First-principles data

SnGeP2 (space group I-42d) was studied in SevenNet-l3i5 (machine-learned potential) (remark: doubtful: it relaxed to a cell whose proportions differ from the given one's by over 8%), where its volume of the unit cell equals 393.0 Å³ and its number of formula units Z equals 4.
gallium antimonate (space group Cmmm, orthorhombic) was studied in r²SCAN, where its volume of the unit cell equals 129.8 Å³, its number of formula units Z equals 2 and its volume per atom equals 10.82 Å³.